| compound | space group | theory | density of states at the Fermi level [per eV per atom] |
|---|---|---|---|
| Zr<sub>2</sub>PtAu | P2<sub>1</sub>/m, no. 11 | r2SCAN meta-GGA | 0.66 |